{"compound": "Fe2PtNi9", "space_group": "P4/mmm", "method": "PBEsol", "remark": "another spin order may be lower", "magnetic moment per formula unit [μB]": 11.37}
{"compound": "V3Ge", "space_group": "P63/mmc", "method": "rSCAN", "remark": "another spin order may be lower", "net magnetic moment [μB per formula unit]": 1.08}
{"compound": "TiGa3", "space_group": "P63/mmc", "method": "r²SCAN", "magnetic moment per formula unit [μB]": 0.00}
{"compound": "Ti3V2O11", "space_group": "C2", "method": "r2SCAN+U", "total magnetization per formula unit [μB]": 0.00}
{"compound": "Ti3Pd2PtIn3", "space_group": "P-62m", "method": "r2SCAN+rVV10", "remark": "another spin order may be lower", "magnetic moment [μB per formula unit]": 2.24}
{"compound": "LuPt2Cd", "space_group": "I4/mmm", "method": "r²SCAN", "total spin moment [μB per formula unit]": 0.00}
{"compound": "HfMn6Ga2Sn4", "space_group": "P6/mmm", "method": "r²SCAN", "total spin moment [μB/formula unit]": 20.46}
{"compound": "Ni5SnS2", "space_group": "I4/mmm", "method": "r2SCAN+rVV10", "total magnetic moment per formula unit [μB]": 0.00}
{"compound": "(NO2)IrF6", "space_group": "Cmmm", "method": "r2SCAN+rVV10", "net magnetic moment [μB per formula unit]": 0.00}
{"compound": "KAg3HfS4", "space_group": "P-43m", "method": "r²SCAN", "magnetic moment [μB/formula unit]": 0.00}
{"compound": "HfZrS", "space_group": "P-3m1", "method": "r²SCAN", "magnetic moment [μB/formula unit]": 0.00}
{"compound": "Cd3GaSb3", "space_group": "Pna21", "method": "r2SCAN+rVV10", "magnetic moment [μB per formula unit]": 0.00}
{"compound": "Ca3Fe2O5Br2", "space_group": "I4/mmm", "method": "PBEsol", "remark": "other calculations of this phase find no net moment", "magnetic moment per formula unit [μB]": 6.44}
{"compound": "BiPd2ZrS6", "space_group": "P21/m", "method": "r2SCAN+rVV10", "total magnetic moment [μB/formula unit]": 0.00}
{"compound": "Sc4Co3Ga", "space_group": "P4/mmm", "method": "rMS-RPBEl", "remark": "other calculations of this phase find no net moment", "magnetic moment [μB per formula unit]": 1.23}
{"compound": "Na2ZnGeSe4", "space_group": "I-4", "method": "r²SCAN", "net magnetic moment [μB per formula unit]": 0.00}